First-principles data

orthorhombic Be<sub>2</sub>Si<sub>2</sub>P<sub>3</sub>As [Fmm2, orthorhombic], ordered P1 structure with 67% unlike-atom pairs by MN15 (remark: doubtful: it includes the strain energy of another functional's geometry) → ΔE relative to the C2 configuration 8.330 meV atom⁻¹